DFT results

LaTi0.75Y0.25O3 (Pnma), random alloy by r2SCAN+U → ΔE_mix 23.2 meV/atom, interaction parameter Ω 0.617 eV per shared site, total spin moment per atom 0.00 μ_B/atom, theoretical density 6.12 g/cm3, excess volume relative to Vegard's law 0.4 %
GaTeS (11.4% S) (P63/mmc), random mixed crystal by r2SCAN+rVV10 → ΔE_mix 12.9 meV/atom, interaction parameter Ω 0.257 eV per shared site, theoretical density 5.24 g/cm3, excess volume relative to Vegard's law 0.7 %
(Ga0.25Al0.75)2O3 (C2/m), random mixed crystal by r2SCAN → ΔE_mix 4.1 meV/atom, interaction parameter Ω 0.055 eV per shared site, theoretical density 4.25 g/cm3, excess volume relative to Vegard's law 0.0 %
Mo2.25V0.75Ge (Pm-3n), random mixed crystal by r2SCAN → ΔE_mix -46.7 meV/atom, interaction parameter Ω -0.332 eV per shared site, total spin moment per atom 0.00 μ_B/atom, theoretical density 9.32 g/cm3, excess volume relative to Vegard's law -0.1 %
Ga1.25Ag0.75O3 (C2/m), random alloy by r2SCAN (remark: The cell didn't keep the structure that is given, since its atoms lie 0.31 Å (rms) from their sites and it was strained by 4%, so its values are those of a distorted form) → ΔE_mix 66.8 meV/atom, interaction parameter Ω 0.712 eV per shared site, theoretical density 6.27 g/cm3, excess volume relative to Vegard's law 1.0 %
Mo0.75W0.25O3 (P21/c), random alloy by r2SCAN → ΔE_mix 2.7 meV/atom, interaction parameter Ω 0.057 eV per shared site, theoretical density 5.15 g/cm3, excess volume relative to Vegard's law -0.2 %
NbTaAs (50% Nb) (I41md), random mixed crystal by r2SCAN → ΔE_mix -1.5 meV/atom, interaction parameter Ω -0.012 eV per shared site, theoretical density 10.07 g/cm3, excess volume relative to Vegard's law 0.0 %
Ba0.2Sr1.8CuO3 (Immm), random alloy by r2SCAN → ΔE_mix 7.4 meV/atom, interaction parameter Ω 0.245 eV per shared site, total spin moment per atom 0.00 μ_B/atom, theoretical density 5.57 g/cm3, excess volume relative to Vegard's law 0.1 %
Y0.75Mg0.25B2 (P6/mmm), random mixed crystal by r2SCAN → ΔE_mix 22.2 meV/atom, interaction parameter Ω 0.355 eV per shared site, theoretical density 4.51 g/cm3, excess volume relative to Vegard's law 1.2 %
Ag0.733Cu0.267GaO2 (R-3m), random alloy by r2SCAN → ΔE_mix 10.3 meV/atom, interaction parameter Ω 0.210 eV per shared site, theoretical density 7.03 g/cm3, excess volume relative to Vegard's law 0.0 %
InP0.622As0.378 (F-43m), random alloy by r2SCAN+rVV10 → ΔE_mix 3.7 meV/atom, interaction parameter Ω 0.032 eV per shared site, theoretical density 5.10 g/cm3, excess volume relative to Vegard's law -0.1 %
(Ta0.125Nb0.875)2O5 (C2/c), random mixed crystal by r2SCAN → ΔE_mix 0.5 meV/atom, interaction parameter Ω 0.015 eV per shared site, theoretical density 5.66 g/cm3, excess volume relative to Vegard's law 0.0 %
W(S0.111Se0.889)2 (P63/mmc), random mixed crystal by r2SCAN+rVV10 → ΔE_mix 1.0 meV/atom, interaction parameter Ω 0.015 eV per shared site, theoretical density 8.99 g/cm3, excess volume relative to Vegard's law 0.2 %
TaTiAlC (P63/mmc), random mixed crystal by r2SCAN → ΔE_mix -33.9 meV/atom, interaction parameter Ω -0.271 eV per shared site, theoretical density 7.93 g/cm3, excess volume relative to Vegard's law -0.2 %